formula & symmetry & theory & result \\
\hline
Ta2MoZn & P4/mmm & optB88-vdW & volume of the conventional unit cell (Z = 1) 65.97 Å³; volume per atom 16.49 Å³ \\
PdZn8 & I4/mmm & r2SCAN & unit cell volume 250.0 Å³; number of formula units Z 2 \\
delafossite AgAlO2 & R-3m & LDA & unit-cell volume (hexagonal axes, Z = 3) 127.8 Å³ \\
MgZr2Cu & P4mm & r2SCAN & cell volume V (Z = 1) 79.69 Å³; volume per atom 19.92 Å³ \\
LaLu3O6 & P3m1 & MACE-MPA-0 (machine-learned potential) & conventional cell volume (Z = 1) 136.3 Å³; volume per atom 13.63 Å³ \\
Mg4CdHgSe6 & P1 & PBEsol & unit cell volume 322.9 Å³; number of formula units Z 1; volume per atom 26.91 Å³ \\
Hf2Sn2Se7S & Cm & MACE-MPA-0+D3(BJ) (machine-learned potential) & volume of the conventional unit cell (24 atoms) 604.0 Å³; volume per atom 25.17 Å³ \\
Li7NbO6 & R3 & LDA & unit cell volume (hexagonal axes, 42 atoms) 375.2 Å³; volume per atom 8.934 Å³ \\
h-ScN & P63/mmc & PET-OMAD-S (machine-learned potential) & volume of the unit cell (Z = 2) 52.55 Å³ \\
Co3PtNi3 & P6_3/m & EAM (force field) & conventional cell volume (14 atoms) 158.2 Å³; volume per atom 11.30 Å³ \\
Sr2MgBi2 & Cmc2_1 & r2SCAN+SOC & unit cell volume 718.1 Å³; number of formula units Z 4 \\
Cu2InAlO4 & C2/m & SevenNet-l3i5 (machine-learned potential) & unit cell volume 194.9 Å³; number of formula units Z 2; volume per atom 12.18 Å³ \\